Simulation summary

DFT-r2SCAN run on CdTe(001)/GdSi interface finished: interfacial energy γ = -0.14 J/m²
DFT-r2SCAN run on Si(111)/MoSi2 interface, with Ti segregated at the interface finished: interfacial energy γ = 1.28 J/m²
DFT-r2SCAN run on ZrOs on β-Ga2O3(001) finished: interfacial energy γ = -0.50 J/m²
DFT-r2SCAN run on BP(110)/Eu interface finished: interfacial energy γ = -1.15 J/m²
DFT-r2SCAN run on AlN(10-10)/ScNi2 interface finished: interfacial energy γ = 1.83 J/m²
DFT-r2SCAN run on In2AsP(001)/ScPt3 interface finished: interfacial energy γ = 0.55 J/m²
DFT-r2SCAN run on 3C-SiC(110)/TiIr3 interface finished: interfacial energy γ = 2.00 J/m²
DFT-r2SCAN run on Si(110)/Ni2Ga3 interface finished: interfacial energy γ = 0.99 J/m²
DFT-r2SCAN run on TiN on SiGe(001) finished: interfacial energy γ = 1.70 J/m²
DFT-r2SCAN run on Si(001)/IrSi interface, with Au segregated at the interface finished: interfacial energy γ = 1.16 J/m²
DFT-r2SCAN run on ZnS(110)/RhGe interface finished: interfacial energy γ = 1.44 J/m²
DFT-r2SCAN run on NbB2 on 3C-SiC(110) finished: interfacial energy γ = 2.62 J/m²
DFT-r2SCAN run on ScPd3 on Ge(111) finished: interfacial energy γ = 0.26 J/m²
DFT-r2SCAN run on InAlAs2(110)/Ti2Cu3 interface finished: interfacial energy γ = 0.30 J/m²
DFT-r2SCAN run on Y5Ge3 on GaAs(001) finished: interfacial energy γ = -0.69 J/m²
DFT-r2SCAN run on diamond(001)/Cr3Si interface finished: interfacial energy γ = 5.13 J/m²